Calculated properties

Task: estimate the r2SCAN+U result for SnV6O12 (space group R-3).
Answer: resistivity–mean free path product along the worst axis 111 ×10⁻¹⁶ Ω m² and spin polarisation of the current 100 %

Q: What does r2SCAN give for Au$_{6}$In$_{2}$Si (space group R$\bar{3}$m, No. 166)?
A: The Au 5d orbital occupancy per atom is 9.7, the Au 5d-band center vs. E$_{F}$ (occupied states) is -4.83 eV, the In 5s orbital occupancy per atom is 1.5, the In 5s-band center vs. E$_{F}$ (occupied states) is -5.22 eV, the In 5p orbital occupancy per atom is 2.1 and the In 5p-band center vs. E$_{F}$ (occupied states) is -3.96 eV.

Q: What does r2SCAN give for CdAl$_{4}$As$_{4}$S (space group R3m, No. 160) (at 600 kelvin)?
A: The median heat-carrier speed in the least thermally conductive direction is 2.0 km s⁻¹ and the median lifetime of heat-carrying phonons along the direction of lowest thermal conductivity is 39 ps.

Q: What does r2SCAN+U give for CuTi$_{2}$O$_{5}$ (space group C2/c, No. 15)?
A: The energy above the convex hull is 57 meV atom⁻¹ and the crystallographic density D$_{x}$ is 4.68 g/cm³.